Task: estimate the r2SCAN result for Fe5Cu in Cmmm.
Answer: total magnetic moment per atom 2.24 μB/atom

Task: estimate the r2SCAN result for Cu₄Sn in I4/m.
Answer: total magnetic moment per atom 0.00 μB/atom

Q: What does r2SCAN give for the (110) surface of RbUAuTe3 in Cmcm (4.2 Å film)?
A: The total magnetic moment per atom is 0.33 μB/atom.

Q: What does r²SCAN+rVV10 give for La4As2P in Cmcm?
A: The total magnetic moment per atom is 0.00 μB/atom.

Task: estimate the r2SCAN result for KNpMoO₆ in P3̄1c.
Answer: total magnetic moment per atom 0.22 μB/atom

Task: estimate the r²SCAN+U+rVV10 result for RbCu₂OsCl₈ in P1̄.
Answer: total magnetic moment per atom 0.25 μB/atom

Q: What does r2SCAN give for tetragonal Mn₃Ga (remark: not the ground state)?
A: The total magnetic moment per atom is 1.52 μB/atom.
As measured, it has a saturation moment per atom of 0.26 μB (D022).

Task: estimate the r2SCAN result for CuAl2-type Zr₂Ni.
Answer: total magnetic moment per atom 0.00 μB/atom

Q: What does LDA give for Y₂CoNi₄Si₃ in P4̄m2?
A: The total magnetic moment per atom is 0.18 μB/atom.

Task: estimate the r2SCAN result for the (110) surface of Ti5CrRh4 in P4/mmm (8.4 Å film) (remark: doubtful).
Answer: total magnetic moment per atom 0.21 μB/atom

Task: estimate the r2SCAN result for Co₆Al in R3̄ (under an applied pressure of 6 GPa).
Answer: total magnetic moment per atom 1.54 μB/atom

Task: estimate the PBEsol result for a (10-10) film of KCoCl₃ (about 12 Å thick, orientation given in the ordered crystal's axes, with rubidium in place of the outermost potassium).
Answer: total magnetic moment per atom 0.60 μB/atom